{"formula": "CuZnGaSe3", "sg": "Cm", "xc": "r2SCAN meta-GGA", "C44 [GPa]": 37.2, "C55 [GPa]": 32.2, "C66 [GPa]": 23.3, "C15 [GPa]": -3.0, "C25 [GPa]": -9.0, "C35 [GPa]": 13.6}
{"formula": "CaScSn", "sg": "P4/nmm", "xc": "r2SCAN meta-GGA", "Ca-3d N(EF) per eV per Ca atom": 0.086, "Sc-3d N(EF) per eV per Sc atom": 0.31, "Sn-5s N(EF) per eV per Sn atom": 0.00, "Sn-5p N(EF) per eV per Sn atom": 0.044}
{"formula": "NaPuSnCl6", "sg": "P-31c", "xc": "r2SCAN+rVV10 shifted to the HSE06 gap", "lowest photon energy with direct absorption coefficient α_dir ≥ 1 μm⁻¹ [eV]": 3.48, "calculated excess of the optical onset over the energy gap [eV]": 0.21, "lowest photon energy with direct absorption coefficient α_dir ≥ 10 μm⁻¹ [eV]": 5.35, "absorption coefficient at 589 nm from direct transitions [per μm]": 0.00, "theoretical maximum power conversion efficiency of a 0.5 μm thick solar cell from direct absorption [%]": 1.0}
{"formula": "(10-1)-oriented YAsP4 surface", "sg": "P2_1/m", "case": "As (out of YAs) termination above Y (out of YAs) and 2 P", "xc": "r2SCAN meta-GGA", "filled surface-state position with respect to the VB maximum [eV]": 0.19, "scalar surface stress ½ Tr f (positive if tensile) [N/m]": 1.1}
{"formula": "Rb3Ce2PaSe6", "sg": "C2/m", "xc": "r2SCAN+rVV10", "total magnetic moment per atom [μB per atom]": 0.33}
{"formula": "Cs3Ta2Ni3S8", "sg": "C2", "xc": "r2SCAN+rVV10", "average electron effective mass [m_e]": 9.10}
{"formula": "NaCuHfSe3", "sg": "Pnma", "xc": "r2SCAN meta-GGA", "K0 [GPa]": 39}
{"formula": "Pr3Sn", "sg": "Pm-3m", "xc": "r2SCAN meta-GGA", "Pr-5d N(EF) per eV per Pr atom": 1.40, "Sn-5s N(EF) per eV per Sn atom": 0.023, "Sn-5p N(EF) per eV per Sn atom": 0.35}
{"formula": "YAsTe", "sg": "Pnma", "xc": "r2SCAN and r2SCAN+rVV10", "static εr": 24.4}
{"formula": "PaGeMoO6", "sg": "P-31c", "xc": "r2SCAN+U", "average spin moment per Mo atom including induced moments [μ_B]": 3}
{"formula": "LiAgPuF6", "sg": "P-31c", "xc": "r2SCAN+U", "volume [Å3/atom]": 14.9}
{"formula": "Ca2Ru2O7", "sg": "Fd-3m", "xc": "DFT (PBEsol)", "ΔHf [eV per atom]": -1.85}